First-principles data

GeRhSr (P4/nmm, No. 129); r2SCAN+rVV10; D_calc: 5.93 g/cm^3; E_compound − E_competing phases: -1 meV/atom; cohesive energy per atom: 4.69 eV per atom; density of states at the Fermi level: 0.46 per eV per atom
AgAl2Cu (P4/mmm, No. 123); GGA-PBEsol; ρ_0λ within the basal plane: 7.567 10⁻¹⁶ Ω m²; c-axis resistivity–mean free path product: 7.246 10⁻¹⁶ Ω m²
BaIS2Sb (Cmcm, No. 63); HSE; computed minimum vertical gap between the valence and conduction bands: 1.95 eV
BiSbTe (P4/nmm, No. 129); r2SCAN+rVV10, from the optical spectrum; intraband plasma frequency: 3.17 eV
BBaFO3Zn (P-6, No. 174); HSE; computed minimum vertical gap between the valence and conduction bands: 6.10 eV
CoHfP (Pnma, No. 62); r²SCAN; atomic volume: 13.4 A^3/atom
B2NP (R3m, No. 160); MACE-MPA-0 (machine-learned potential); VRH shear modulus G: 115.1 GPa; VRH Young's modulus: 293.6 GPa; elastic stiffness c11: 327.2 GPa; elastic stiffness c12: 125.6 GPa; elastic stiffness c13: 146.8 GPa; elastic stiffness c33: 521.5 GPa
O2Se (Cc, No. 9); r²SCAN; D_calc: 3.89 g/cm^3; E_compound − E_competing phases: 43 meV/atom; cohesive energy per atom: 3.40 eV per atom [expt.: O2Se (downeyite, P42/mbc): density = 4.161 g/cm³ (X-ray)]